Calculated properties

Holes in CaPtSi3 (space group I4mm) was studied in r2SCAN + SOC (remark: The undoped crystal's own electrons and holes change the coefficient by 10 μV/K or more up to 10²¹ per cm³ at 300 K, up to 10²¹ at 600 K and up to 10²¹ at 900 K, and the second set's often at heavier doping and lower temperature too. Those values, of which some even have their sign reversed, hang on the overlap, and on giving electrons and holes the same relaxation time), where its Seebeck coefficient S at room temperature and doping concentration 1e+18 cm⁻³ equals -1 μV/K, its Seebeck coefficient S at room temperature and doping concentration 1e+19 cm⁻³ equals -1 μV/K, its Seebeck coefficient S at room temperature and doping concentration 1e+20 cm⁻³ equals -1 μV/K and its Seebeck coefficient S at room temperature and doping concentration 1e+21 cm⁻³ equals -1 μV/K.
Within DFT-r2SCAN, tetragonal Ba$_3$Sc$_2$O$_5$Se (space group No. 123) is found to have a mean atoms-in-molecules (AIM) basin volume for Ba of 23.8 Å3, a mean atoms-in-molecules (AIM) basin volume for Sc of 9.1 Å3, a mean atoms-in-molecules (AIM) basin volume for O of 14.6 Å3 and a mean atoms-in-molecules (AIM) basin volume for Se of 37.9 Å3.
triclinic C$_9$H$_{12}$O$_4$ (space group No. 2) was studied in r2SCAN+rVV10, where its distance between the nearest hydrogen and oxygen atoms equals 1.01 Å, its distance between the nearest carbon and hydrogen atoms equals 1.08 Å, its distance between the nearest carbon and oxygen atoms equals 1.23 Å and its shortest C–C distance equals 1.33 Å.
monoclinic La$_6$NiIr$_3$ (space group No. 11) was studied in DFT-r2SCAN, where its ΔH$_f$ equals -0.60 eV/atom.
Within r2SCAN+U, cubic Sr$_2$CoZrO$_6$ (space group No. 225) is found to have an energy separation to the next valence band of the same spin of 0.00 eV.
Within HSE06 + SOC, orthorhombic TcP$_3$ (space group No. 62) is found to have a thermoelectric power of the undoped crystal at 600 K of -118 μV/K and a thermoelectric power of the undoped crystal at 900 K of -76 μV/K.
the tetragonal NbRh (100) surface (space group No. 123) (terminated by half a plane of Rh, with Nb beneath) was studied in DFT-r2SCAN, where its surface energy per unit area equals 2.58 J/m2.
C4H6I2N2Zn (space group Cmcm) (at 1 GPa) was studied in HSE06+D3(BJ), where its theoretical energy band gap equals 4.94 eV.